CuLa4Sb4 (I-42m)
functional: r2SCAN
cell volume V: 573.8 Å³
number of atoms in the cell: 18

AlGeSe (P2/m)
functional: HSE06+D3
cell volume V: 285.1 Å³
number of atoms in the cell: 12

CuPtZr4 (I422)
functional: PBEsol
cell volume V: 228.2 Å³
number of formula units Z: 2
volume per atom: 19.02 Å³

CaIn2Si2 (P4mm)
functional: PBE+D3
cell volume V (5 atoms): 137.5 Å³